DFT results

Sr2InAlO5 (Ima2) / r²SCAN / volume of the unit cell (36 atoms) 510.5 Å³